First-principles data

Q: What does r²SCAN give for tetragonal Ga2PdRuLi4 [P-4m2, tetragonal]?
A: The electric field gradient Vzz at Ga is -4.81 ×10²¹ V/m², the electric field gradient asymmetry η at the gallium nucleus is 0.87, the Ga quadrupolar coupling constant CQ (absolute value) is 19.9 MHz and the position of the highest-frequency peak in the gallium NQR spectrum is 11.1 MHz.